First-principles data

We ran r²SCAN on Zr4Zn3In (P4/mmm, no. 123) and found that its C11 is 135 GPa, its C12 is 87.4 GPa, its C13 is 103 GPa, its C33 is 124 GPa, its C44 is 72.9 GPa and its C66 is 66.2 GPa. When CaPt6Al12 (R-3m, no. 166) is calculated with r²SCAN, the C11 is 214 GPa, the C12 is 84.6 GPa, the C13 is 75.8 GPa, the C33 is 231 GPa, the C44 is 74.1 GPa and the C14 is -15.3 GPa. We ran r2SCAN+rVV10 on La8AsP3Te4 (R-3m) and found that its C11 is 116 GPa, its C12 is 34.9 GPa, its C13 is 52.0 GPa, its C33 is 102 GPa, its C44 is 54.9 GPa and its C14 is -22.7 GPa. When Li4As2O7 (P-1, no. 2) is calculated with r²SCAN, the C11 is 93.7 GPa, the C12 is 31.0 GPa, the C13 is 30.2 GPa, the C22 is 102 GPa, the C23 is 34.8 GPa and the C33 is 88.1 GPa. We ran r²SCAN on BaRh4S8 (C2/m, no. 12) and found that its C46 is 13.8 GPa. We ran r²SCAN on MgZn3W4O16 (P2) and found that its C46 is -20.3 GPa. We ran r²SCAN on ScFe2GeC (Cmcm, no. 63) and found that its C11 is 184 GPa, its C12 is 116 GPa, its C13 is 99.3 GPa, its C22 is 232 GPa, its C23 is 89.4 GPa and its C33 is 282 GPa. We ran r²SCAN on Sc6PN2S3 (C2/m) and found that its C46 is -6.9 GPa. When C3H5CuIN3S (P21/c, no. 14) is calculated with r2SCAN+rVV10, the C11 is 22.7 GPa, the C12 is 15.0 GPa, the C13 is 8.9 GPa, the C22 is 17.7 GPa, the C23 is 6.4 GPa and the C33 is 40.3 GPa. When Ba2CoMnAl2F14 (C2/c) is calculated with r2SCAN+U, the C46 is -5.2 GPa. When TiRhIrSn (I-4m2, no. 119) is calculated with r²SCAN, the C11 is 303 GPa, the C12 is 187 GPa, the C13 is 159 GPa, the C33 is 366 GPa, the C44 is 86.6 GPa and the C66 is 160 GPa. We ran r²SCAN on YV6Sn2Ge4 (P6/mmm) and found that its C11 is 284 GPa, its C12 is 74.3 GPa, its C13 is 70.0 GPa, its C33 is 335 GPa and its C44 is 89.6 GPa. When Fe(PO4)F (C2/c, no. 15) is calculated with r2SCAN+U, the C46 is -3.0 GPa. When Pt5B2 (C2/c, no. 15) is calculated with r²SCAN, the C44 is 56.7 GPa, the C55 is 35.7 GPa, the C66 is 54.0 GPa, the C15 is 3.3 GPa, the C25 is -6.5 GPa and the C35 is 0.6 GPa. We ran r²SCAN on ordered Sn0.5Si0.5F3 (C2/c, no. 15) and found that its C11 is 69.8 GPa, its C12 is 4.6 GPa, its C13 is 12.1 GPa, its C22 is 51.8 GPa, its C23 is 20.2 GPa and its C33 is 59.1 GPa. We ran r²SCAN on La4MgFe (F-43m, no. 216) and found that its C11 is 49.5 GPa, its C12 is 18.9 GPa and its C44 is 12.3 GPa. When UNCl (P4/nmm, no. 129) is calculated with r²SCAN, the C11 is 184 GPa, the C12 is 65.5 GPa, the C13 is 55.4 GPa, the C33 is 91.5 GPa, the C44 is 35.4 GPa and the C66 is 96.2 GPa. We ran r2SCAN+U on phosphophyllite (Zn2Fe(PO4)2·4H2O) and found that its C46 is 2.2 GPa. When MoPt3 (Pmmn, no. 59) is calculated with r²SCAN, the C11 is 470 GPa, the C12 is 182 GPa, the C13 is 205 GPa, the C22 is 506 GPa, the C23 is 200 GPa and the C33 is 460 GPa. We ran r²SCAN on Ca3(SeO4)(TeO3)2 (P21, no. 4) and found that its C11 is 54.7 GPa, its C12 is 21.6 GPa, its C13 is 35.5 GPa, its C22 is 114 GPa, its C23 is 38.2 GPa and its C33 is 99.7 GPa. When SrPd3Si2 (Imma, no. 74) is calculated with r²SCAN, the C44 is 50.1 GPa, the C55 is 59.3 GPa and the C66 is 43.3 GPa. When BaMgAlGe2 (I-4m2, no. 119) is calculated with r²SCAN, the C11 is 106 GPa, the C12 is 26.1 GPa, the C13 is 34.6 GPa, the C33 is 48.3 GPa, the C44 is 32.3 GPa and the C66 is 37.6 GPa. When SrRu(BO3)2 (R-3, no. 148) is calculated with r²SCAN, the C11 is 251 GPa, the C12 is 97.3 GPa, the C13 is 89.2 GPa, the C33 is 125 GPa, the C44 is 40.2 GPa and the C14 is 23.8 GPa. We ran r²SCAN on HfRuIrZn (Pmmm, no. 47) and found that its C44 is 102 GPa, its C55 is 124 GPa and its C66 is 102 GPa.